Calculated properties

r2SCAN meta-GGA predicts that Sr3Cu2In4 (C2/m) has a colour CIELAB (L*) of 82, a colour CIELAB (a*) of -1, a colour CIELAB (b*) of 15 and a colour CIELAB (C*) of 15.
r2SCAN+rVV10 with HSE06 band edges predicts that F_Te in Ba₂OTe (No. 129) has a transition level above valence band (+1/0) of 2.35 eV.
r2SCAN meta-GGA predicts that Ba₃Ga₂Al₄ (No. 12) has a states at the Fermi level of 0.52 per eV per atom.
r2SCAN, quasi-harmonic to first order predicts that AlSiP₃ (No. 62) has a mean linear thermal expansion at 300 K by r2SCAN of 6.9 10⁻⁶/K, a mean linear thermal expansion from 300 to 1000 K by r2SCAN of 7.9 10⁻⁶/K, a mean Grüneisen parameter at 300 K by r2SCAN of 0.97, a thermal pressure coefficient at 300 K by r2SCAN of 1.84 MPa/K, a thermal expansion along a at 300 K by r2SCAN of 3.4 10⁻⁶/K and a thermal expansion along b at 300 K by r2SCAN of 8.4 10⁻⁶/K.